{"compound": "orthorhombic Gd2HfO5 (gadolinium hafnium oxide)", "space_group": "Cmcm, #63", "method": "r2SCAN", "E_form [eV/atom]": -3.73}
{"compound": "tetragonal silver zinc tin sulfide (001) on a tetragonal barium titanate (100) substrate", "method": "r2SCAN+rVV10", "ideal work of separation [J/m²]": 0.824, "shortest nearest-neighbor distance across the interface [Å]": 2.51, "interface dipole [eV]": -0.201}
{"compound": "LiFeP", "space_group": "P4/nmm", "system": "at 1.5 GPa", "method": "PBEsol", "DOS within ~0.2 eV of EF [states/eV per atom]": 0.520}
{"compound": "tetragonal RuOF", "space_group": "P42/m, #84", "method": "r2SCAN", "E_form [eV/atom]": -1.39}
{"compound": "Sc2MgHg", "space_group": "Fm-3m", "method": "r2SCAN+rVV10", "remark": "the magnetic order is undecided", "magnetization M [μB/atom]": 0.00}
{"compound": "triclinic PdSe2S2", "space_group": "P-1, #2", "method": "r2SCAN", "nearest-neighbour S–S distance [Å]": 1.99, "nearest-neighbour Se–Se distance [Å]": 2.33, "Pd–S nearest-neighbor distance [Å]": 2.39}
{"compound": "tetragonal intermetallic Ti3Fe2In", "space_group": "P4/mmm, #123", "method": "r2SCAN", "average Bader charge of Ti [e]": 1.13, "average Bader charge of Fe [e]": -1.26, "average Bader charge of In [e]": -0.85}
{"compound": "Pnma NiGe(101) on P63mc PbI2(0001) [4H polytype]", "method": "r2SCAN+rVV10", "shortest nearest-neighbor distance across the interface [Å]": 2.56, "interface dipole [eV]": 0.31}